Simulation summary

compound	space group	case	method	mean phonon thermal conductivity κph at room temperature calculated using r2SCAN with van der Waals corrections [W/m·K]	r2SCAN BTE phonon thermal conductivity κph in the direction of poorest heat conduction at room temperature [W/m·K]	κL,max/κL,min at room temperature (r2SCAN, BTE)	average relative linewidth ⟨Γ/ω⟩ at room temperature from the r2SCAN phonon Boltzmann equation [%]	ratio of coherence conductivity κc to total lattice thermal conductivity κL at room temperature (BTE with the r2SCAN functional) [%]
MoWS4	P-6m2, no. 187	temperature: 300	Boltzmann equation in r²SCAN+rVV10	93.2	1.60	87.03	0.18	0.05